DFT results

We ran r2SCAN+rVV10 on C₈H₉F₂N₃O₄ (space group P2₁) and found that its shear elastic modulus is 9.2 GPa, its Young's modulus (Y) is 23.6 GPa, its Poisson's ratio is 0.29, its mass per unit volume is 1.83 g/cm3, its hydrostatic bulk modulus is 16.5 GPa and its universal anisotropy is 1.2.

We ran r2SCAN+rVV10 on MgZnSe2 (space group P3m1) and found that its shear elastic modulus is 21.0 GPa, its Young's modulus (Y) is 56.2 GPa, its Poisson's ratio is 0.34, its mass per unit volume is 4.24 g/cm3, its hydrostatic bulk modulus is 57.8 GPa and its universal anisotropy is 0.25.

We ran r2SCAN meta-GGA on Mg₂Ca₆Ba (space group C2/m) and found that its shear elastic modulus is 8.9 GPa, its Young's modulus (Y) is 23.1 GPa, its Poisson's ratio is 0.29, its mass per unit volume is 1.94 g/cm3, its hydrostatic bulk modulus is 18.6 GPa and its universal anisotropy is 3.7.

We ran r2SCAN meta-GGA on Heusler InAu₂Er and found that its shear elastic modulus is 24.4 GPa, its Young's modulus (Y) is 68.0 GPa, its Poisson's ratio is 0.39, its mass per unit volume is 13.7 g/cm3, its hydrostatic bulk modulus is 107 GPa and its universal anisotropy is 1.9.

We ran r2SCAN meta-GGA on LaPt4Ga (space group Cmmm) and found that its shear elastic modulus is 52.7 GPa, its Young's modulus (Y) is 143 GPa, its Poisson's ratio is 0.36, its mass per unit volume is 14.9 g/cm3, its hydrostatic bulk modulus is 172 GPa and its universal anisotropy is 1.5.

We ran r2SCAN meta-GGA on YLa₂Ge₂ (space group P4/mbm) and found that its shear elastic modulus is 37.9 GPa, its Young's modulus (Y) is 94.7 GPa, its Poisson's ratio is 0.25, its mass per unit volume is 6.06 g/cm3, its hydrostatic bulk modulus is 62.9 GPa and its universal anisotropy is 0.08.

When Sr2ScZrO6 (space group P21/c) is calculated with r2SCAN meta-GGA, the shear elastic modulus is 67.5 GPa, the Young's modulus (Y) is 174 GPa, the Poisson's ratio is 0.29, the mass per unit volume is 4.90 g/cm3, the hydrostatic bulk modulus is 139 GPa and the universal anisotropy is 0.10.

We ran r2SCAN meta-GGA on Ti₂LiO₄ spinel and found that its shear elastic modulus is 74 GPa and its Young's modulus (Y) is 189 GPa.

We ran r2SCAN meta-GGA on InRhRuTi (space group F-43m) and found that its shear elastic modulus is 98.4 GPa, its Young's modulus (Y) is 255 GPa, its Poisson's ratio is 0.29, its mass per unit volume is 9.91 g/cm3, its hydrostatic bulk modulus is 207 GPa and its universal anisotropy is 0.02.

When Mn23B2C4 (space group Imm2) is calculated with r2SCAN meta-GGA, the shear elastic modulus is 91 GPa and the Young's modulus (Y) is 215 GPa.

We ran r2SCAN meta-GGA on Al₈YCa₃ (space group P3m1) and found that its shear elastic modulus is 49.3 GPa, its Young's modulus (Y) is 118 GPa, its Poisson's ratio is 0.20, its mass per unit volume is 2.81 g/cm3, its hydrostatic bulk modulus is 65.4 GPa and its universal anisotropy is 0.04.

When Ta₉Pt₂S₆ (space group P-62m) is calculated with r2SCAN meta-GGA, the shear elastic modulus is 53.5 GPa, the Young's modulus (Y) is 143 GPa, the Poisson's ratio is 0.33, the mass per unit volume is 11.5 g/cm3, the hydrostatic bulk modulus is 142 GPa and the universal anisotropy is 0.34.

We ran r2SCAN+rVV10 on C7H10N2O2 (space group P-1) and found that its shear elastic modulus is 7.7 GPa, its Young's modulus (Y) is 19.6 GPa, its Poisson's ratio is 0.27, its mass per unit volume is 1.47 g/cm3, its hydrostatic bulk modulus is 13.5 GPa and its universal anisotropy is 3.6.

When Ga₂CrV₅ (space group P-4m2) is calculated with r2SCAN meta-GGA, the shear elastic modulus is 82.9 GPa, the Young's modulus (Y) is 205 GPa, the Poisson's ratio is 0.23, the mass per unit volume is 6.67 g/cm3, the hydrostatic bulk modulus is 128 GPa and the universal anisotropy is 0.04.

We ran r2SCAN meta-GGA on Cu₂P (space group Fm-3m) and found that its shear elastic modulus is 50.5 GPa, its Young's modulus (Y) is 134 GPa, its Poisson's ratio is 0.33, its mass per unit volume is 6.50 g/cm3, its hydrostatic bulk modulus is 132 GPa and its universal anisotropy is 0.25. As measured, Cu2P (phase not stated) has a density of 6.4 g/cm³.

When Al₂La₃ (space group Imm2) is calculated with r2SCAN meta-GGA, the shear elastic modulus is 26 GPa and the Young's modulus (Y) is 66 GPa.

We ran r2SCAN+rVV10 on tantalum(V) oxybromide (space group P4₂/mnm) and found that its shear elastic modulus is 17 GPa and its Young's modulus (Y) is 42 GPa.

When BiAu₂Ba₂ (space group Immm) is calculated with r2SCAN+rVV10, the shear elastic modulus is 18.1 GPa, the Young's modulus (Y) is 48.0 GPa, the Poisson's ratio is 0.32, the mass per unit volume is 9.46 g/cm3, the hydrostatic bulk modulus is 44.7 GPa and the universal anisotropy is 0.41.

We ran r2SCAN meta-GGA on CoMg₂Ge (space group P6₃/mmc) and found that its shear elastic modulus is 60.9 GPa, its Young's modulus (Y) is 147 GPa, its Poisson's ratio is 0.21, its mass per unit volume is 4.62 g/cm3, its hydrostatic bulk modulus is 75.3 GPa and its universal anisotropy is 0.53.

We ran r2SCAN+rVV10 on AlAu₂CuTe₄ (space group I-42m) and found that its shear elastic modulus is 13.3 GPa, its Young's modulus (Y) is 37.2 GPa, its Poisson's ratio is 0.40, its mass per unit volume is 7.33 g/cm3, its hydrostatic bulk modulus is 61.9 GPa and its universal anisotropy is 1.9.

When iridium tetrafluoride (space group P2₁2₁2₁) is calculated with r2SCAN meta-GGA, the shear elastic modulus is 26.0 GPa, the Young's modulus (Y) is 65.3 GPa, the Poisson's ratio is 0.25, the mass per unit volume is 7.10 g/cm3, the hydrostatic bulk modulus is 44.4 GPa and the universal anisotropy is 0.52.

When Co₂Sc₃Si₃ (space group Cmcm) is calculated with r2SCAN meta-GGA, the shear elastic modulus is 86 GPa and the Young's modulus (Y) is 211 GPa.

We ran r2SCAN meta-GGA on cobaltic oxide (space group Fddd) and found that its shear elastic modulus is 115 GPa and its Young's modulus (Y) is 288 GPa.

We ran r2SCAN meta-GGA on SrAu2In5 (space group Immm) and found that its shear elastic modulus is 22.9 GPa, its Young's modulus (Y) is 60.9 GPa, its Poisson's ratio is 0.33, its mass per unit volume is 8.83 g/cm3, its hydrostatic bulk modulus is 58.3 GPa and its universal anisotropy is 0.48.